Computed values

TaNbCo4 (P63mc) by GGA-PBEsol (remark: another spin order may be lower) => magnetic moment per formula unit 0.89 μB
Ag1 Ga1 S3 Zn1 (Cm, #8) by r²SCAN => magnetic moment per formula unit 0.00 μB
MnFe2Co9 (P4/mmm) by GGA-PBEsol (remark: another spin order may be lower) => magnetic moment per formula unit 21.20 μB
La3 O1 Sb1 (Pm-3m, #221) by r2SCAN+rVV10 => magnetic moment per formula unit 0.00 μB
Cl2 I2 Th1 (Imma, #74) by r2SCAN+rVV10 => magnetic moment per formula unit 0.00 μB
Ti3GeC2 MAX phase by vdW-DF2 => magnetic moment per formula unit 0.00 μB
CdI2-type vanadium dichloride by LDA (VWN) (remark: not the ground state) => magnetic moment per formula unit 3.0 μB
Ba1 F4 O1 Ti1 (Pca21, #29) by HSE => magnetic moment per formula unit 0.00 μB